Computed values

formula & space group & theory & result & observed \\
\hline
zinc-blende GaAs & F$\bar{4}$3m, cubic & PBEsol, quasi-harmonic to first order, at constant pressure, with the electrons' part, if any & isobaric heat capacity C$_{p}$ at 300 K (PBEsol) 46.8 J/(mol K) & heat capacity 50.6 J/(mol K) (zincblende, 300 K) \\
KSbTeSe & P2$_{1}$/m, monoclinic & a learned potential, harmonic, at constant volume, on a structure that the potential relaxed and DFT didn't & harmonic vibrational heat capacity at T = 298 K using a machine-learning force field (MLFF) 96.8 J/(mol K) & - \\
BaPtSi$_{3}$ & I4mm, tetragonal & r2SCAN & SC gap 0.30 meV; relative variation of the superconducting energy gap Δ 48 %; superconducting London penetration depth 52 nm; coherence length 320 nm; γ (with electron-phonon mass enhancement) 6.0 mJ/(K² mol of formula units); DOS at E$_{F}$ summed over both spin channels 0.33 per eV per atom & Sommerfeld coefficient 5.7 mJ/(mol K²) (BaNiSn3 type, heat capacity) \\
Cu$_{2}$TiSeTe$_{2}$ & Cmc2$_{1}$, orthorhombic & PBEsol+DMFT & Sommerfeld coefficient 3.522 mJ/(mol K²) & - \\